DFT results

We ran r²SCAN+rVV10 on Zn2AlAsSe2 (Cmc21) and found that its magnetic moment per formula unit is 0.00 μB. We ran r2SCAN on Mo3Ga4Zn4O16 (#186) and found that its total spin moment per formula unit is 0.00 μB. We ran BEEF-vdW on Pd2Co7Y3 (#166) (remark: another spin order may be lower) and found that its net magnetic moment is 7.93 μB per formula unit. We ran r²SCAN+rVV10 on HfCrCN (#74) (remark: another spin order may be lower) and found that its magnetic moment per formula unit is 2.73 μB. When K2MnFeF8 (P21/c) is calculated with PBE+U (remark: another spin order may be lower), the total spin moment is 1.00 μB per formula unit. We ran r2SCAN on AuPt2Th2 (#127) and found that its total spin moment is 0.00 μB/formula unit. We ran HSE06 on CuNpAsO (#129) (remark: another spin order may be lower) and found that its net magnetic moment per formula unit is 3.21 μB. We ran r2SCAN on Pd3B2 (#167) and found that its total magnetic moment is 0.00 μB per formula unit.